DFT results

compound	symmetry	functional	result
rhombohedral antimony	-	PBE+D3(BJ)	conventional cell volume (hexagonal axes) 181.9 Å³; number of atoms in the cell 6
V3S2Se3Te	Cm	r2SCAN+D3(BJ)	unit-cell volume 365.3 Å³; number of formula units Z 2
monoclinic potassium tetratitanate (K2Ti4O9)	C2/m	SevenNet-l3i5 (machine-learned potential)	volume of the unit cell (60 atoms) 828.4 Å³
monoclinic ScHf3S6	C2/m	r2SCAN+rVV10	cell volume (Z = 2) 398.2 Å³; volume per atom 19.91 Å³
cubic mercury telluride	F-43m	SCAN	cell volume V 273.3 Å³; number of formula units Z 4
rhombohedral Li3SbS3Te	R3m	DFT (PBEsol)	unit cell volume (hexagonal axes, 24 atoms) 711.5 Å³
cubic perovskite BaNbO3	Pm-3m	DFT (PBEsol)	unit-cell volume (5 atoms) 67.60 Å³
tetragonal Zr8Ni	I4/mmm	MACE-MPA-0 (machine-learned potential)	unit-cell volume 389.5 Å³; number of atoms in the cell 18